DFT results

| Formula | Symmetry | Theory | Remark | Magnetic moment [μB/formula unit] |
|---|---|---|---|---|
| Cs2ZrW3O12 | C2 | r²SCAN+rVV10 | - | 0.00 |
| trigonal Nb2Co | P-3m1 | PBEsol+SOC | another spin order may be lower | 1.08 |
| hexagonal thallous arsenate (Tl3AsO4) | P6_3 | r²SCAN | - | 0.00 |
| LiSrAuC4 | C2 | r²SCAN | - | 0.00 |
| Ca2Pd6Al | Fm-3m | r²SCAN | - | 0.00 |
| orthorhombic Hf3CN2 | Immm | GGA-PBEsol | - | 0.00 |
| hexagonal CaPd3Be2 | P6/mmm | GGA-PBEsol | - | 0.00 |
| hexagonal SrGaO | P6_3/mmc | r²SCAN | - | 0.00 |
| orthorhombic MDH (Mg(OH)2) | Pmn2_1 | vdW-DF-cx | - | 0.00 |
| monoclinic Sr2HgO2Cl2 | C2/m | r²SCAN | - | 0.00 |
| orthorhombic Li3OsBr8 | C222 | r²SCAN+rVV10 | - | 0.00 |
| triclinic Au2SnF8 | P-1 | r²SCAN+rVV10 | - | 0.00 |
| trigonal CrMo4Ni | P3m1 | GGA-PBEsol | - | 0.16 |
| tetragonal NaKMnF4 | I4mm | PBE+U | another spin order may be lower | 5.00 |
| triclinic Sc23MoSe24S24 | P1 | r²SCAN | the magnetic order is undecided | 3.00 |
| tetragonal Sc15As8 | P-4m2 | r²SCAN | - | 0.00 |